## SnSi₃O₈ in C2
GGA-PBEsol results
unit cell volume: 375.3 Å³
number of formula units Z: 2

## GeCSi₆ in Pm
GFN1-xTB (tight binding) results
cell volume: 153.8 Å³
number of formula units Z: 1
volume per atom: 19.22 Å³

## SeSCl₂ in R3
r2SCAN+D4 results
unit cell volume (hexagonal axes, Z = 9): 1339 Å³
volume per atom: 37.19 Å³

## bismuth sulfide (Bi₂S₃) in R-3c
r2SCAN meta-GGA results
cell volume (hexagonal axes): 834.6 Å³
number of formula units Z: 6

## RbAg2Te2 in I4/mmm
r2SCAN+rVV10 results
unit cell volume: 299.5 Å³
number of formula units Z: 2
volume per atom: 29.95 Å³

## Cu6AlGe in Pmm2
GGA-PBEsol results
unit-cell volume: 96.66 Å³
number of atoms in the cell: 8

## LaRhBi in Pnma
r2SCAN meta-GGA results
conventional cell volume: 296.8 Å³
number of formula units Z: 4
volume per atom: 24.73 Å³

## palladium(II) selenide (PdSe) in P6₃/mmc
GGA-PBEsol results
unit cell volume: 71.51 Å³
number of atoms in the cell: 4

## Ta₃TiP₄ in Pm-3m
PET-OMat-S (machine-learned potential) results
unit cell volume: 128.2 Å³
number of atoms in the cell: 8

## Sr3CaAl4O10 in P1
HSE06 hybrid DFT results
conventional cell volume (18 atoms): 221.6 Å³

## InGaWO6 in P-31c
r2SCAN meta-GGA results
volume of the unit cell: 206.0 Å³
number of atoms in the cell: 18

## SnGe in Pmma
mBEEF results
volume of the conventional unit cell: 116.0 Å³
number of formula units Z: 2
volume per atom: 29.00 Å³